* Ca2Ir2AlSi (space group P4mm): DFT (LDA) unit cell volume 117.8 Å³, number of atoms in the cell 6
* MgZnS2 (space group Pna21): DFT (r2SCAN) unit cell volume (16 atoms) 337.9 Å³, volume per atom 21.12 Å³
* Ge1 Li2 S3 (space group #36): DFT (r2SCAN) unit cell volume 490.3 Å³, number of formula units Z 4
* MgZrAuZn (space group F-43m): hybrid DFT (HSE06) unit cell volume (Z = 4) 291.6 Å³, volume per atom 18.22 Å³
* Eu1 Na1 O6 Ta2 (space group #225): DFT (r2SCAN) unit cell volume 506.8 Å³, number of formula units Z 4
* Hf1 Pd4 Pt2 Zr1 (space group #123): DFT (r2SCAN) unit cell volume 127.8 Å³, number of atoms in the cell 8, volume per atom 15.97 Å³
* C3 Nb1 Ti1 W1 (space group #156): DFT (r2SCAN) unit cell volume (Z = 1) 63.38 Å³
* ReWCr10 (space group P-1): PET-OMat-S (machine-learned potential) unit cell volume (12 atoms) 147.9 Å³
* Cd1 Cs1 In3 P4 (space group #8): HSEsol unit cell volume (Z = 2) 484.2 Å³
* Be2 Cd2 Se1 Te3 (space group #5): DFT (r2SCAN) unit cell volume 425.6 Å³, number of formula units Z 2, volume per atom 26.60 Å³
* Ni3 Rh1 Zr8 (space group #89): hybrid DFT (HSE06) unit cell volume (12 atoms) 222.8 Å³, volume per atom 18.57 Å³
* Au2 P4 Pb3 Zn2 (space group #164): DFT-PBEsol unit cell volume (Z = 1) 233.1 Å³
* Al2 Ca1 Te4 (space group #82): DFT (r2SCAN) unit cell volume 484.0 Å³, number of formula units Z 2, volume per atom 34.57 Å³
* Sn1 V2 W3 (space group #139): DFT (r2SCAN) unit cell volume (Z = 4) 393.8 Å³
* C1 N1 Ru1 Ti1 (space group #160): DFT-PBEsol unit cell volume (hexagonal axes) 118.2 Å³, number of formula units Z 3
* K2Bi2SnSe6 (space group P-31m): r2SCAN+rVV10 unit cell volume 338.2 Å³, number of formula units Z 1
* As1 Cd1 Sb1 (space group #156): DFT-PBEsol unit cell volume 72.30 Å³, number of atoms in the cell 3, volume per atom 24.10 Å³
* Ba2 Hg1 Sb2 (space group #36): hybrid DFT (HSE06) unit cell volume (Z = 4) 762.2 Å³
* Li4H16As3PC4O12 (space group #1): rVV10 (remark: doubtful: the cell isn't fully relaxed) unit cell volume (40 atoms) 417.8 Å³
* β-Si3N4 (space group P63/m): non-SCC DFTB (tight binding) unit cell volume 146.5 Å³, number of atoms in the cell 14
* Ge2 P2 Sr1 (space group #12): r2SCAN+rVV10 unit cell volume (Z = 2) 218.3 Å³
* Al1 Ga1 K2 Te4 (space group #121): DFT (r2SCAN) unit cell volume 522.7 Å³, number of formula units Z 2, volume per atom 32.67 Å³
* InGa3Sb2As2 (space group Pmm2): DFT-PBEsol unit cell volume 215.1 Å³, number of atoms in the cell 8
* Cd2Nb2S7 (space group C2/m): DFT-PBEsol unit cell volume (22 atoms) 567.1 Å³
* Al1 As1 In1 Sb1 (space group #17): DFT (r2SCAN) unit cell volume (8 atoms) 229.7 Å³
* Cu4 Ga3 In1 Y2 (space group #115): DFT (r2SCAN) unit cell volume 175.8 Å³, number of atoms in the cell 10
* Bi1 La1 Pd1 (space group #186): r2SCAN+rVV10 unit cell volume (Z = 2) 155.8 Å³, volume per atom 25.97 Å³
* zinc-blende MgTe: DFT (r2SCAN) unit cell volume 270.3 Å³, number of atoms in the cell 8
* fcc Li: HSE03 unit cell volume (4 atoms) 81.76 Å³
* Heusler Ni2VSn: rVV10 unit cell volume (Z = 4) 225.0 Å³
* HfV3C4 (space group Pm-3m): DFT-PBEsol unit cell volume 77.47 Å³, number of formula units Z 1, volume per atom 9.683 Å³
* SbGaSe2Te (space group R3m): r2SCAN+D3(BJ) unit cell volume (hexagonal axes, Z = 6) 776.1 Å³